Task: estimate the r2SCAN+rVV10 result for TaNbS2Cl6 (P-1).
Answer: total spin moment 0.00 μB/formula unit

Task: estimate the r2SCAN+D4 result for Y2SeCl2 (R-3m).
Answer: total magnetic moment 0.00 μB per formula unit

Q: What does PBE give for Rb2AgAsSe4 (Fddd)?
A: The magnetic moment per formula unit is 0.00 μB.

Task: estimate the LAK result for FeMo3Al2 (P3m1) (remark: not the ground state; doubtful).
Answer: magnetic moment 2.13 μB/formula unit

Task: estimate the r2SCAN+rVV10 result for RbLa2Ag3Te8 (P4mm).
Answer: total magnetic moment 0.00 μB per formula unit

Q: What does r2SCAN give for SmMnGaAlGe (P4/nmm) (remark: 4f moments left out)?
A: The total magnetic moment is 0.00 μB/formula unit.

Q: What does LDA give for moly disulfide (P63/mmc)?
A: The total spin moment is 0.00 μB per formula unit.

Q: What does PBEsol give for Fe3CoS6 (R-3) (remark: another spin order may be lower)?
A: The net magnetic moment is 2.68 μB per formula unit.

Q: What does r2SCAN give for NbVCN (P-6m2) (remark: another spin order may be lower)?
A: The total spin moment per formula unit is 0.81 μB.

Task: estimate the r2SCAN+rVV10 result for VTi2Se4Te2 (C2/m) (remark: another spin order may be lower).
Answer: magnetic moment 1.49 μB/formula unit

Task: estimate the r2SCAN+D4 result for Hg3O2Cl2 (P21/c).
Answer: total magnetic moment 0.00 μB per formula unit

Task: estimate the PBEsol result for Co2NiPtGe2Si2 (P4mm).
Answer: net moment 0.09 μB/formula unit

Q: What does r2SCAN give for Ca2RuNbO6 (I4/m) (remark: another spin order may be lower)?
A: The net magnetic moment per f.u. is 1.00 μB.

Task: estimate the r2SCAN+rVV10 result for LaMg7 (Immm).
Answer: magnetic moment 0.00 μB per formula unit

Q: What does r2SCAN+SOC give for Fe3Si (Fm-3m)?
A: The magnetic moment is 6.06 μB/formula unit.

Task: estimate the r2SCAN result for TaRu3 (P-6m2).
Answer: total magnetic moment 0.00 μB per formula unit

Q: What does r2SCAN+rVV10 give for NbI2Cl2 (Immm)?
A: The magnetic moment is 0.00 μB per formula unit.

Task: estimate the vdW-DF-cx result for Zr2TaTe6 (C2/m).
Answer: net moment 0.00 μB/formula unit

Task: estimate the r2SCAN+rVV10 result for K6Tl2TaNbO6F6 (Amm2).
Answer: total magnetic moment 0.00 μB per formula unit

Q: What does r2SCAN+U give for Cr2MoO6 (P-421m)?
A: The magnetic moment is 6.00 μB per formula unit.

Task: estimate the r2SCAN+SOC result for YTi2Mn3 (P4/mmm) (remark: doubtful; another spin order may be lower).
Answer: net magnetic moment 5.19 μB per formula unit

Task: estimate the r2SCAN+rVV10 result for CaLa2ZrSe6 (C2/c).
Answer: magnetic moment 0.00 μB/formula unit

Task: estimate the revTPSS result for La2Pt3Si (Pmc21).
Answer: net magnetic moment 0.00 μB/formula unit

Task: estimate the r2SCAN result for Ba3RhAs3 (Cmme) (remark: the magnetic order is undecided).
Answer: net moment per formula unit 0.39 μB